Calculated properties

Formula & Symmetry & Method & Remark & Total magnetic moment per formula unit [μ_B] \\
\hline
hexagonal CoCu & P$\bar{6}$m2, #187 & PBE & - & 1.54 \\
cubic Hf$_{4}$Os$_{6}$IrGe$_{6}$ & Im$\bar{3}$m, #229 & r2SCAN & - & 0.00 \\
trigonal MoSeS & P$\bar{3}$m1, #164 & r2SCAN+D4 & - & 0.00 \\
W5Se2 & I4/mmm & r2SCAN+rVV10 & - & 0.00 \\
rhombohedral TbOF & R$\bar{3}$m, #166 & r2SCAN & 4f moments left out & 0.00 \\
cubic TiBe & Pm$\bar{3}$m, #221 & r2SCAN & - & 0.00 \\
NaTiFeBiO6 & R3 & PBEsol & another spin order may be lower & 2.0 \\
monoclinic Sr$_{3}$PtN$_{2}$S$_{2}$ & Cm, #8 & r2SCAN & - & 0.22 \\
K3PtAuC4 & P63mc & r2SCAN & - & 0.00 \\
monoclinic BaSr$_{3}$Cu$_{2}$ & C2/m, #12 & r2SCAN+rVV10 & - & 0.30 \\
hexagonal YCo$_{3}$Ni$_{2}$ & P6/mmm, #191 & r2SCAN & - & 5.80 \\
tetragonal MgIn$_{2}$GeP$_{4}$ & I$\bar{4}$2m, #121 & HSE06 & - & 0.00 \\
CuCdNp2O8 & Cmmm & r2SCAN & - & 0.00 \\
monoclinic Zn$_{3}$HfPN$_{5}$ & P2$_{1}$/c, #14 & r2SCAN+rVV10 & - & 0.00 \\
orthorhombic Mg$_{4}$TeSe$_{2}$S & Pmm2, #25 & r2SCAN+rVV10 & - & 0.00 \\
orthorhombic SrCdI$_{4}$ & Cmcm, #63 & r2SCAN & - & 0.00 \\